- orthorhombic CaCu2S2 (Pnma): r²SCAN ΔE_hull 56 meV per atom, E_coh per atom 4.22 eV/atom, mass per unit volume 4.53 g/cm³
- monoclinic Tl2SmP2S7 (C2/c): r2SCAN+rVV10 (remark: 4f levels left out) ΔE_hull 0.0 meV per atom, mass per unit volume 4.70 g/cm³, formation enthalpy with spin-orbit coupling -0.876 eV/atom
- monoclinic CsTaI6 (C2/c): r2SCAN+rVV10 ΔE_hull 0.0 meV per atom, E_coh per atom 3.11 eV/atom, mass per unit volume 5.52 g/cm³, formation enthalpy with spin-orbit coupling -0.867 eV/atom
- orthorhombic rubidium cadmium chloride (Pnma): r2SCAN+rVV10 ΔE_hull 0.0 meV per atom, E_coh per atom 3.05 eV/atom, mass per unit volume 3.80 g/cm³
- rhombohedral RbNaLiBi (R3m): r2SCAN+rVV10 ΔE_hull 56 meV per atom, E_coh per atom 2.03 eV/atom, mass per unit volume 3.67 g/cm³, formation enthalpy with spin-orbit coupling -0.489 eV/atom
- EuSnSi3O9 (P-6c2): r²SCAN ΔE_hull 15 meV per atom, E_coh per atom 6.06 eV/atom, mass per unit volume 4.43 g/cm³, formation enthalpy with spin-orbit coupling -2.842 eV/atom
- trigonal SrCuPdF6 (P312): r²SCAN ΔE_hull 66 meV per atom, E_coh per atom 4.12 eV/atom, mass per unit volume 4.57 g/cm³
- trigonal FeGa2F9 (P-3m1): r2SCAN+U ΔE_hull 28 meV per atom, mass per unit volume 3.71 g/cm³